Simulation summary

r2SCAN meta-GGA predicts that Cu1 Ge2 Sr1 (space group Cmcm) has an E above hull of 17 meV/atom, a cohesive energy Ec of 3.82 eV atom⁻¹, a D(EF) of 0.32 per eV per atom, a band value of the electronic specific heat coefficient of 3.04 mJ/(mol K²) and a density ρ of 5.96 g/cm3.

r2SCAN meta-GGA gives Eu2Au3Al4Si2 (space group Cmmm) an E above hull of 0.0 meV/atom, a cohesive energy Ec of 4.16 eV atom⁻¹, a D(EF) of 0.50 per eV per atom, a band value of the electronic specific heat coefficient of 13.1 mJ/(mol K²), a density ρ of 8.02 g/cm3 and a formation energy per atom including spin-orbit coupling of -0.707 eV atom⁻¹.

r2SCAN meta-GGA gives Bi1 Pt1 Sc1 (space group F-43m) an average linear CTE at 300 K of 9.439 10⁻⁶/K, a Grüneisen parameter at 300 K of 1.778, an isobaric heat capacity at 300 K of 72.81 J/(mol K) and a standard entropy at 298.15 K of 115.14 J/(mol K).

r2SCAN meta-GGA gives Ba1 Ge2 Pd1 (space group Cmcm) an E above hull of 39 meV/atom, a cohesive energy Ec of 4.12 eV atom⁻¹, a D(EF) of 0.57 per eV per atom, a band value of the electronic specific heat coefficient of 5.40 mJ/(mol K²) and a density ρ of 6.85 g/cm3.

PBEsol+DMFT gives Co3 Pt8 (space group C2/m) (in the unit cell of Co3Ni8) an electronic specific heat coefficient of 56.87 mJ/(mol K²).

r2SCAN meta-GGA gives Ge3 In1 La4 (space group Pmm2) an E above hull of 52 meV/atom, a cohesive energy Ec of 4.58 eV atom⁻¹, a D(EF) of 0.57 per eV per atom, a band value of the electronic specific heat coefficient of 10.72 mJ/(mol K²) and a density ρ of 6.47 g/cm3.

PBEsol+DMFT predicts that Fe4 Ge4 Hf2 Nb1 (space group Immm) has an electronic specific heat coefficient of 53.49 mJ/(mol K²).

r2SCAN meta-GGA gives Ta7 W1 (space group R-3m) an E above hull of 17 meV/atom, a cohesive energy Ec of 7.98 eV atom⁻¹, a D(EF) of 1.12 per eV per atom, a band value of the electronic specific heat coefficient of 21.20 mJ/(mol K²), a density ρ of 16.98 g/cm3 and a formation energy per atom including spin-orbit coupling of -0.019 eV atom⁻¹.

r2SCAN meta-GGA gives B4 Mn1 (space group Pnnm) an E above hull of 0.0 meV/atom, a cohesive energy Ec of 5.83 eV atom⁻¹, a D(EF) of 0.05 per eV per atom, a band value of the electronic specific heat coefficient of 0.65 mJ/(mol K²) and a density ρ of 4.53 g/cm3. As measured, B4 Mn1 (monoclinic) has a density of 4.45 g/cm³ (theoretical density).

r²SCAN, quasi-harmonic to first order, at constant pressure, with the electrons' part, if any predicts that CaScO(BO3) (space group Pnma) has a heat capacity at constant pressure at 300 K (r2SCAN) of 121.1 J/(mol K).

PET-OMAD-S (machine-learned potential) gives delta′-NbN (at 5 gigapascals) a standard entropy at 298.15 K of 31.38 J/(mol K). When NbN (phase not stated) at ambient pressure is measured, the standard entropy is 34.5 J/(mol K) (298 K).

DFT (PBEsol) gives chalcopyrite CuGaS2 (space group I-42d) an average linear CTE at 300 K of 7.533 10⁻⁶/K, a Grüneisen parameter at 300 K of 0.972, an isobaric heat capacity at 300 K of 90.12 J/(mol K) and a standard entropy at 298.15 K of 117.56 J/(mol K). In experiments on it, the linear thermal expansion coefficient is 7.7 10⁻⁶/K and the heat capacity is 89.2 J/(mol K) (single crystal).

PBEsol+DMFT gives γ-Ti3O5 an electronic specific heat coefficient of 17.712 mJ/(mol K²).

r2SCAN meta-GGA predicts that Ba2RhNbO6 (space group P63/mmc) has a vib. entropy (50 K) of 18 J/(mol K), a vib. entropy (100 K) of 63 J/(mol K), a vib. entropy (200 K) of 152 J/(mol K), a vib. entropy (298 K) of 225 J/(mol K), a vib. entropy (600 K) of 379 J/(mol K) and a vib. entropy (1000 K) of 501 J/(mol K).

r²SCAN+rVV10 predicts that Bi1 Cs2 Na1 (space group P6_3/mmc) has a heat capacity at 50 K and constant volume of 72.0 J/(mol K), a heat capacity at 100 K and constant volume of 90.8 J/(mol K), a heat capacity at 200 K and constant volume of 97.2 J/(mol K), a heat capacity at 298 K and constant volume of 98.8 J/(mol K), a heat capacity at 600 K and constant volume of 99.6 J/(mol K) and a heat capacity at 1000 K and constant volume of 99.6 J/(mol K).

r²SCAN, harmonic, at constant volume gives B20 OsSi an isochoric heat capacity at 298 K from r2SCAN harmonic lattice dynamics of 43.0 J/(mol K).

r²SCAN, harmonic predicts that As1 Cd1 Ge1 P1 Sn1 (space group P1) (element: Cd) has a DFT (r2SCAN) vibrational entropy at T = 298 K of 186.0 J/(mol K), a cadmium phonon band centre ωav (r2SCAN) of 85 cm^-1 and an average force constant of the Cd atoms from the r2SCAN meta-GGA of 67 N/m.

r2SCAN meta-GGA predicts that Ca3 Rh2 Sb3 (space group Cmcm) has an E above hull of 33 meV/atom, a cohesive energy Ec of 4.05 eV atom⁻¹, a D(EF) of 0.44 per eV per atom, a band value of the electronic specific heat coefficient of 8.40 mJ/(mol K²), a density ρ of 6.02 g/cm3 and a formation energy per atom including spin-orbit coupling of -0.948 eV atom⁻¹.

PBEsol+DMFT gives Ag2 Co2 Cu1 Rh1 (space group C2/m) an electronic specific heat coefficient of 127.98 mJ/(mol K²).

r2SCAN meta-GGA gives Ca3 N6 Pa2 Zr1 (space group C2/m) an E above hull of 40 meV/atom, a cohesive energy Ec of 6.14 eV atom⁻¹, a D(EF) of 0.49 per eV per atom, a band value of the electronic specific heat coefficient of 13.9 mJ/(mol K²), a density ρ of 7.16 g/cm3 and a formation energy per atom including spin-orbit coupling of -1.707 eV atom⁻¹.

r2SCAN meta-GGA gives Fe3 Ni1 (space group Pm-3n) an E above hull of 40 meV/atom, a cohesive energy Ec of 4.69 eV atom⁻¹, a D(EF) of 0.71 per eV per atom, a band value of the electronic specific heat coefficient of 6.68 mJ/(mol K²) and a density ρ of 8.04 g/cm3.

r²SCAN+U gives Mg3 Ni5 O8 (space group R-3m) a heat capacity at 50 K and constant volume of 18 J/(mol K), a heat capacity at 100 K and constant volume of 96 J/(mol K), a heat capacity at 200 K and constant volume of 242 J/(mol K), a heat capacity at 298 K and constant volume of 312 J/(mol K), a heat capacity at 600 K and constant volume of 374 J/(mol K) and a heat capacity at 1000 K and constant volume of 390 J/(mol K).

PBEsol+DMFT predicts that La2 Ni1 Sb2 Zn1 (space group P-6m2) has an electronic specific heat coefficient of 9.546 mJ/(mol K²).

r2SCAN meta-GGA gives Fe6 Ge6 Hf1 (space group P6/mmm) a heat capacity at 50 K and constant volume of 66 J/(mol K), a heat capacity at 100 K and constant volume of 185 J/(mol K), a heat capacity at 200 K and constant volume of 276 J/(mol K), a heat capacity at 298 K and constant volume of 300 J/(mol K), a heat capacity at 600 K and constant volume of 318 J/(mol K) and a heat capacity at 1000 K and constant volume of 322 J/(mol K).